First-principles data

Calculations on C18H20N8NiO2 in P-1 with r2SCAN+rVV10 yield a mean Bader basin volume (Ni) of 12.1 Å³, a mean Bader basin volume (C) of 9.2 Å³, a mean Bader basin volume (O) of 15.0 Å³, a mean Bader basin volume (N) of 17.4 Å³ and a mean Bader basin volume (H) of 4.9 Å³.

With r²SCAN, we obtain for TiMnPd14 in P4/mmm a mean Bader basin volume (Ti) of 9.4 Å³, a mean Bader basin volume (Mn) of 10.6 Å³ and a mean Bader basin volume (Pd) of 15.6 Å³.

With r2SCAN+U, we obtain for Cd1 Ni1 O6 Pt2 in Cmmm a mean Bader basin volume (Cd) of 13.2 Å³, a mean Bader basin volume (Ni) of 11.4 Å³, a mean Bader basin volume (Pt) of 12.8 Å³ and a mean Bader basin volume (O) of 10.3 Å³.

Calculations on Rb2Mg3HgF12 in R-3m with r²SCAN yield a mean Bader basin volume (Rb) of 29.1 Å³, a mean Bader basin volume (Mg) of 4.4 Å³, a mean Bader basin volume (Hg) of 14.4 Å³ and a mean Bader basin volume (F) of 15.8 Å³.

Calculations on Ga1 Hg1 Li4 Mg2 in P-4m2 with r²SCAN yield a mean Bader basin volume (Li) of 4.0 Å³, a mean Bader basin volume (Mg) of 10.1 Å³, a mean Bader basin volume (Hg) of 53.6 Å³ and a mean Bader basin volume (Ga) of 51.8 Å³.

Calculations on ordered La3Sn0.5Ge0.5 in P4/mmm with r²SCAN yield a mean Bader basin volume (La) of 28.1 Å³, a mean Bader basin volume (Sn) of 41.1 Å³ and a mean Bader basin volume (Ge) of 35.5 Å³.

With r2SCAN+rVV10, we obtain for Ba4 I2 N4 W1 in P21 a mean Bader basin volume (Ba) of 27.5 Å³, a mean Bader basin volume (W) of 12.3 Å³, a mean Bader basin volume (N) of 18.8 Å³ and a mean Bader basin volume (I) of 54.0 Å³.

Calculations on Mg2 Sb1 Se1 in R-3m with r²SCAN yield a mean Bader basin volume (Mg) of 6.5 Å³, a mean Bader basin volume (Sb) of 42.7 Å³ and a mean Bader basin volume (Se) of 35.7 Å³.

Calculations on Ge3 Sc1 in Cmcm with r²SCAN yield a mean Bader basin volume (Sc) of 11.3 Å³ and a mean Bader basin volume (Ge) of 20.8 Å³.

Calculations on Rb2 Se3 Te1 Y2 in P3m1 with r2SCAN+rVV10 yield a mean Bader basin volume (Rb) of 28.5 Å³, a mean Bader basin volume (Y) of 15.7 Å³, a mean Bader basin volume (Te) of 46.3 Å³ and a mean Bader basin volume (Se) of 39.3 Å³.

Calculations on Sr2CuO2Cl in R-3m with r²SCAN yield a mean Bader basin volume (Sr) of 18.5 Å³, a mean Bader basin volume (Cu) of 23.7 Å³, a mean Bader basin volume (O) of 17.4 Å³ and a mean Bader basin volume (Cl) of 32.0 Å³.

With r²SCAN, we obtain for Ga1 Zr2 in I4/mcm a mean Bader basin volume (Zr) of 19.3 Å³ and a mean Bader basin volume (Ga) of 22.4 Å³.

Calculations on Mn3GeBr8 in R-3m with r2SCAN+U+rVV10 yield a mean Bader basin volume (Mn) of 12.3 Å³, a mean Bader basin volume (Ge) of 17.0 Å³ and a mean Bader basin volume (Br) of 34.5 Å³.

With r²SCAN, we obtain for In1 Ni2 Tb2 in Cmmm a mean Bader basin volume (Tb) of 17.8 Å³, a mean Bader basin volume (Ni) of 18.0 Å³ and a mean Bader basin volume (In) of 30.0 Å³.

Calculations on SrPdNpO6 in P-31c with r²SCAN yield a mean Bader basin volume (Sr) of 17.7 Å³, a mean Bader basin volume (Pd) of 11.1 Å³, a mean Bader basin volume (Np) of 14.2 Å³ and a mean Bader basin volume (O) of 15.2 Å³.

With r²SCAN, we obtain for Hf1 In3 Ir2 Zr2 in Amm2 a mean Bader basin volume (Hf) of 14.2 Å³, a mean Bader basin volume (Zr) of 14.2 Å³, a mean Bader basin volume (Ir) of 24.3 Å³ and a mean Bader basin volume (In) of 23.0 Å³.